Computed values

[r2SCAN+SOC] C12H16F4O4 in P-1, no. 2: energy separation of the spin-split valence bands = 0.00 meV, VB spin-splitting coefficient α = 0.00 eV Å, magnitude of the conduction-band spin splitting = 0.00 meV, spin-splitting strength α in the conduction band = 0.00 eV Å
[r2SCAN+SOC] BaSn2S3 in C2/c, no. 15: energy separation of the spin-split valence bands = 0.00 meV, VB spin-splitting coefficient α = 0.00 eV Å, magnitude of the conduction-band spin splitting = 0.00 meV, spin-splitting strength α in the conduction band = 0.00 eV Å